First-principles data

Within r²SCAN+rVV10, ZnRuCl₆ (C2/m, no. 12) is found to have an E_hull of 36 meV atom⁻¹, a cohesive energy per atom of 3.02 eV atom⁻¹ and a density ρ of 3.48 g/cm³.
Cs₃K₂AuSb₂ (R3̄m, no. 166) was studied in r²SCAN+rVV10, where its E_hull equals 0.0 meV atom⁻¹, its cohesive energy per atom equals 2.33 eV atom⁻¹, its density ρ equals 4.76 g/cm³ and its E_form (SOC) equals -0.632 eV atom⁻¹.
Within r²SCAN, Sr₆PbO₈ (Fm3̄m, no. 225) is found to have an E_hull of 18 meV atom⁻¹, a cohesive energy per atom of 5.05 eV atom⁻¹, a density ρ of 5.38 g/cm³ and an E_form (SOC) of -2.613 eV atom⁻¹.
Within r²SCAN, FrTcF₆ (R3̄m, no. 166) is found to have an E_hull of 0.0 meV atom⁻¹, a density ρ of 4.62 g/cm³ and an E_form (SOC) of -2.599 eV atom⁻¹.
Li₂CeP₂ (P3̄m1, no. 164) was studied in r²SCAN, where its E_hull equals 10 meV atom⁻¹, its cohesive energy per atom equals 3.93 eV atom⁻¹ and its density ρ equals 3.61 g/cm³. In experiments on it, the density is 3.41 g/cm³ (anti-Ce2O2S (La2O3) type).
RbVP₂S₇ (C2, no. 5) was studied in r²SCAN+rVV10, where its E_hull equals 0.0 meV atom⁻¹, its cohesive energy per atom equals 3.89 eV atom⁻¹ and its density ρ equals 2.68 g/cm³.
Within r²SCAN+rVV10, Cs₂PtBr₂Cl₂ (Pmm2, no. 25) is found to have an E_hull of 60 meV atom⁻¹, a cohesive energy per atom of 3.37 eV atom⁻¹, a density ρ of 4.33 g/cm³ and an E_form (SOC) of -1.469 eV atom⁻¹.
Within r²SCAN, YNbPd₂Sn₂ (Pmn2₁, no. 31) is found to have an E_hull of 30 meV atom⁻¹, a cohesive energy per atom of 4.89 eV atom⁻¹, a density ρ of 8.03 g/cm³ and an E_form (SOC) of -0.677 eV atom⁻¹.
Within r²SCAN, Sr₄RuO₆ (R3̄c, no. 167) is found to have an E_hull of 0.0 meV atom⁻¹, a cohesive energy per atom of 5.36 eV atom⁻¹ and a density ρ of 5.59 g/cm³.
Within r²SCAN+U, WO(PO₄) (P2₁2₁2₁, no. 19) is found to have an E_hull of 0.0 meV atom⁻¹ and a density ρ of 5.05 g/cm³.
Within r²SCAN+rVV10, Cs2NdTmSe4 (P2/m) (remark: 4f levels left out) is found to have an E_hull of 10 meV atom⁻¹ and a density ρ of 5.70 g/cm³.
Within r²SCAN+rVV10, C₆H₆N₂O₄S (P2₁, no. 4) is found to have an E_hull of 393 meV atom⁻¹, a cohesive energy per atom of 4.70 eV atom⁻¹ and a density ρ of 1.75 g/cm³.